Computed values

When ScFe6P4 (space group #187) is calculated with r2SCAN, the total spin moment per formula unit is 0.00 μB.